Computed values

Formula; Space group; Functional; Result
Y3Ag3Zn2; P-62m; r²SCAN; "magnitude of e²qQ/h at the Zn site 3.00 MHz; highest Zn NQR frequency 0.900 MHz"
SrRh3Ge2; Imma; r²SCAN; "magnitude of e²qQ/h at the Ge site 40.2 MHz; highest Ge NQR frequency 6.48 MHz"
MgFe3B2; #181; r²SCAN; "magnitude of e²qQ/h at the B site 0.872 MHz; highest B NQR frequency 0.455 MHz"
TiVPd; #129; r²SCAN; "magnitude of e²qQ/h at the V site 3.18 MHz; highest V NQR frequency 0.682 MHz; palladium electric field gradient (V_zz) -10.5 ×10²¹ V/m²; Pd-site field-gradient asymmetry parameter 0.00; magnitude of e²qQ/h at the Pd site 168 MHz; highest Pd NQR frequency 50.4 MHz"
SrPt5As2; #71; r²SCAN; "magnitude of e²qQ/h at the As site 92.8 MHz; highest As NQR frequency 46.6 MHz"
C12H16Cl2CuN4O2; #2; r2SCAN+rVV10; "magnitude of e²qQ/h at the O site 10.1 MHz; highest O NQR frequency 2.87 MHz; chlorine electric field gradient (V_zz) 12.1 ×10²¹ V/m²; Cl-site field-gradient asymmetry parameter 0.42; magnitude of e²qQ/h at the Cl site 23.9 MHz; highest Cl NQR frequency 12.3 MHz"
Nb2V3As2; C2/m; r²SCAN; "magnitude of e²qQ/h at the As site 37.0 MHz; highest As NQR frequency 18.7 MHz"
C15H18ClF2NO; C2; r2SCAN+rVV10; "magnitude of e²qQ/h at the N site 1.67 MHz; highest N NQR frequency 1.46 MHz; chlorine electric field gradient (V_zz) 4.28 ×10²¹ V/m²; Cl-site field-gradient asymmetry parameter 0.14; magnitude of e²qQ/h at the Cl site 8.46 MHz; highest Cl NQR frequency 4.24 MHz"
Sr2ZnRuO6; P21/c; r²SCAN; "magnitude of e²qQ/h at the Zn site 0.949 MHz; highest Zn NQR frequency 0.281 MHz; ruthenium electric field gradient (V_zz) -1.15 ×10²¹ V/m²; Ru-site field-gradient asymmetry parameter 0.21; magnitude of e²qQ/h at the Ru site 12.8 MHz; highest Ru NQR frequency 3.82 MHz"
Rb3NaCe3Se8; #166; r2SCAN+rVV10; "magnitude of e²qQ/h at the Na site 0.822 MHz; highest Na NQR frequency 0.411 MHz; cerium electric field gradient (V_zz) 10.3 ×10²¹ V/m²; Ce-site field-gradient asymmetry parameter 0.23"
RbCuIrCl6; #5; r2SCAN+rVV10; "magnitude of e²qQ/h at the Cu site 87.9 MHz; highest Cu NQR frequency 44.0 MHz"
La2GaGe; P21/m; r²SCAN; "magnitude of e²qQ/h at the Ge site 27.0 MHz; highest Ge NQR frequency 4.33 MHz"
La5CoZn2; Pbam; r²SCAN; "magnitude of e²qQ/h at the Zn site 11.1 MHz; highest Zn NQR frequency 3.33 MHz"
ScCoP; Pnma; r²SCAN; "magnitude of e²qQ/h at the Co site 44.5 MHz; highest Co NQR frequency 9.40 MHz; phosphorus electric field gradient (V_zz) 2.09 ×10²¹ V/m²; P-site field-gradient asymmetry parameter 0.13"
LiCa2AtO6; #148; r²SCAN; "magnitude of e²qQ/h at the O site 8.14 MHz; highest O NQR frequency 2.44 MHz"
Rb2PdBr4Cl2; I4/mmm; r2SCAN+rVV10; "magnitude of e²qQ/h at the Br site 417 MHz; highest Br NQR frequency 209 MHz; chlorine electric field gradient (V_zz) 26.1 ×10²¹ V/m²; Cl-site field-gradient asymmetry parameter 0.00; magnitude of e²qQ/h at the Cl site 51.5 MHz; highest Cl NQR frequency 25.7 MHz"